| Crystal | Space group | Case | Functional | Remark | Result |
|---|---|---|---|---|---|
| Rb2Ba2BiSb | P-4m2 | - | GGA-PBEsol | - | theoretical smallest direct gap 0.761 eV |
| Ti2MoMn3 | P4/mmm | - | r²SCAN | - | formation energy 0.0 eV per atom |
| CaCeReH6 | F-43m | - | r²SCAN | - | bulk over shear modulus 1.73; longitudinal sound speed 4.57 km/s; transverse sound speed 2.62 km/s; mean sound speed 2.91 km/s; Debye temperature 388 K; minimum lattice thermal conductivity 1.1 W/(m K) |
| Hf2Be17 | R-3m | - | r²SCAN | - | permittivity at 633 nm (ε1) 1.7; permittivity at 633 nm (ε2) 21 |
| BaMgPd2Ga2 | P-3m1 | - | r²SCAN | - | unscreened plasma energy of free electrons 4.84 eV; least unscreened plasma energy over polarisations 1.96 eV; lowest plasmon 11.06 eV; plasmonic quality −ε1/ε2 at 633 nm 0.22; sunlight absorbed by an opaque piece 38 %; daylight through a 10 nm film 32 % |
| HoCCl6 | P-1 | - | r2SCAN+rVV10 | - | density 2.99 g/cm³; energy above competing phases 17 meV/atom |
| Y3ScO6 | Ia-3 | - | HSE | - | theoretical least direct gap 5.37 eV |
| La6CoRuIn2 | Fm-3m | - | r²SCAN | - | colour CIELAB (L*) 77; colour CIELAB (a*) -3; colour CIELAB (b*) 5; colour CIELAB (C*) 6 |
| amorphous Ge34Sb13Se30Te23 | - | - | r2SCAN+rVV10 | a learned potential made the glass; its conductivities tend to be high | Cahill-Pohl minimum thermal conductivity at 300 K 0.29 W/(m K); Cahill-Pohl minimum thermal conductivity at high temperature 0.30 W/(m K); longitudinal speed of sound 2.48 km/s; transverse speed of sound 1.36 km/s |
| O-terminated diamond(110)–VPt3 interface | - | - | r2SCAN with HSE06 band edges | this method failed its lab check | electron barrier 3.39 eV; hole barrier 1.90 eV |
| CrB-type YGe | - | - | r²SCAN | - | mean on site force constant (Y) 121 N/m; mean on site force constant (Ge) 102 N/m |
| amorphous In6Ge5Se89 (at.%) | - | - | r2SCAN+rVV10 | a learned potential made the glass | harmonic heat capacity (100 K) 0.224 J/(g K); harmonic heat capacity (150 K) 0.262 J/(g K); harmonic heat capacity (200 K) 0.280 J/(g K); harmonic heat capacity (250 K) 0.289 J/(g K); harmonic heat capacity (300 K) 0.295 J/(g K); harmonic heat capacity (400 K) 0.301 J/(g K) |
| NbW2S3Te3 | Cm | ultrathin sheet, 1 layer | r2SCAN+rVV10 | - | cleavage energy 0.3 J/m² |
| rhombohedral HoOF | - | hole carriers | HSE | - | Seebeck coefficient at 600 K (doping 1e+18 per cm³) 779 μV/K; Seebeck coefficient at 600 K (doping 1e+19 per cm³) 580 μV/K; Seebeck coefficient at 600 K (doping 1e+20 per cm³) 382 μV/K; Seebeck coefficient at 600 K (doping 1e+21 per cm³) 185 μV/K |
| ErI2Br | C2/m | - | r2SCAN+rVV10 | 4f levels left out | energy above hull 9 meV/atom; density 5.26 g/cm³; formation energy with spin-orbit coupling -1.750 eV/atom |
| Ba2YTaO6 | Fm-3m | Zr on Y's site | HSE | The perfect crystal gains by a distortion that a defect or a carrier set off in another calculation, so it is probably unstable at 0 K, and these numbers are for the undistorted form | transition level above valence band (+1/0) 4.96 eV; transition level below conduction band (+1/0) 0.00 eV |
| AgO | P42/mmc | - | r²SCAN | - | states at the Fermi level 0.42 per eV per atom |
| SrCaNF | R3m | Ca vacancy | r2SCAN with HSE06 band edges | - | unpaired electrons (charge -1) 1; unpaired electrons (charge -2) 0.00 |
| ML ZrSe2/NbSe2 interface | - | - | r2SCAN+rVV10 with HSE06 band edges | this method failed a lab check: a barrier's change between two contacts, against spectra | electron barrier 0.751 eV; hole barrier 0.292 eV |
| TaNbZnNi | P4mm | - | rSCAN | - | volume 15 Å³ per atom |
| LaCuOTe (102) | P4/nmm | - | r2SCAN+rVV10 | - | surface ionization energy 3.6 eV |
| Ba2PdIr3O12 | R-3m | - | r²SCAN | - | resistivity times mean free path along worst axis 70.0 ×10⁻¹⁶ Ω m²; spin polarisation of current 8 % |
| ZrSeS4 | P2/m | - | r2SCAN+D3(BJ) | - | volume 22 Å³ per atom |
| CrFe5Ni | R3m | - | r²SCAN | doubtful | formation energy 0.2 eV per atom |